First-principles data

LaF₃ (Pmmn, orthorhombic), electrons | HSE06 + spin-orbit coupling | S at carrier concentration 1e+18 cm⁻³ and T = 600 K -716 μV K⁻¹ | S at carrier concentration 1e+19 cm⁻³ and T = 600 K -518 μV K⁻¹ | S at carrier concentration 1e+20 cm⁻³ and T = 600 K -323 μV K⁻¹ | S at carrier concentration 1e+21 cm⁻³ and T = 600 K -156 μV K⁻¹
WMnCa₂N₄ (Pmn2₁, orthorhombic) | r²SCAN | n-type DOS effective mass 2.5 m₀ | CB effective density of states at room temperature 1e+20 cm^-3 | ΔE to next CB (same spin) 0.00 eV | effective mass (holes) 9.8 m₀ | m_dh* 9.1 m₀ | N_V (300 K) 6.9e+20 cm^-3
GaFeMn₂O₆ (P1, triclinic) | r2SCAN+U and HSE06 | high-frequency dielectric constant 5.59 | ionic part of the relative permittivity 10.3 | index of refraction 2.36 | optical birefringence 0.201 | normal-incidence reflectivity from ε_∞ 0.164 | electronic polarisability 14.6 Å³ per formula unit
KAc4F13 (I-4) | r²SCAN | heat of formation -4.39 eV/atom
Ba5Nb2O9(O2) (C2/c) | r²SCAN | heat of formation -2.97 eV/atom
BiInS3 (Pnma), V on In's site | r2SCAN+rVV10 with HSE06 band edges | zero-phonon line for electron capture in charge state +1 1.37 eV | reorganization energy for electron capture by the q = +1 defect 0.73 eV | avg. phonon energy (e⁻ capture at q = +1) 25 meV | lower limit on the Huang–Rhys factor for electron capture by a center of charge +1 28.8 | classical ΔE_b for nonradiative electron capture at charge +1 0.14 eV | luminescence band maximum for radiative capture of an electron by the defect with charge +1 0.64 eV
RhPdGaAl (P4mm) | r²SCAN | V_zz at the Rh nucleus 3.23 ×10²¹ V/m² | quadrupole asymmetry parameter for rhodium 0.00 | V_zz at the Pd nucleus 2.00 ×10²¹ V/m² | quadrupole asymmetry parameter for palladium 0.00 | magnitude of the Pd quadrupole coupling constant 31.9 MHz | highest-frequency Pd NQR line 9.57 MHz
Mg₉YSr₂ (R3̄m, rhombohedral) | r²SCAN | Sr 4d partial density of states at the Fermi level per eV per Sr atom 1.04 | Y 4d partial density of states at the Fermi level per eV per Y atom 1.68
SrLa2MnO6 (Pmmn) | r2SCAN+U | magnetic moment 0.00 μ_B/atom
FeRuIrSi (F-43m) | r²SCAN | absorption cross section per particle volume (C_abs/V) for a small sphere immersed in water, 400 to 700 nm 7.9 μm²/μm³ | absorption cross section per particle volume (C_abs/V) for a small sphere immersed in water, 700 to 1350 nm 4.0 μm²/μm³
Cd₅TeS₄ (I4̄m2, tetragonal), Hᵢ defect, in the growth that favours it most | r2SCAN+rVV10 with HSE06 band edges | formation energy in the +1 charge state with the Fermi level at the valence band maximum 0.75 eV | formation energy in the -1 charge state with the Fermi level at the valence band maximum 3.13 eV
InPd₄Si (Pnma, orthorhombic), (001) surface plane | PBEsol | E_surf 1.40 J m⁻²
YMg3 (Pm-3m) | r²SCAN | mean Bader atomic volume of yttrium 23.4 Å^3 | mean Bader atomic volume of magnesium 26.0 Å^3
InCuPt₂ (P4/mmm, tetragonal) | PET-OMat-S (machine-learned potential) | mean atomic volume 15.8 Å³ per atom
Nd₂SiO₄Se (Pbcm, orthorhombic), at 600 K | r²SCAN | third-order force as a percentage of the second-order force for classical thermal displacements 20 | four-phonon share of heat-carrying phonon scattering in per cent 11 | percent of lattice heat conduction due to interband phonon tunneling 24
TaNi6Ga (P4/mmm) | HSE06 | calculated energy band gap 0.00 eV